Simulation summary

Q: What does HSE06 hybrid DFT give for wolframite-type ScTaO4 (P2/c)?
A: The HSE06 lattice thermal conductivity in the a direction at 300 K from the phonon BTE is 9.94 W/m-K, the κ_L along b at 300 K (BTE, HSE06) is 7.02 W/m-K, the lattice thermal conductivity along the c axis at 300 K (BTE, HSE06) is 12.05 W/m-K, the cutoff MFP giving half of the total lattice thermal conductivity at 300 K by the BTE with the HSE06 hybrid functional is 41.8 nm, the directionally averaged lattice thermal conductivity κ_L of the isotopically pure crystal at 300 K from the HSE06 phonon BTE is 9.68 W/m-K and the HSE06-BTE ratio of four-phonon to total scattering for heat-conducting modes at T = 300 K is 3.2 %.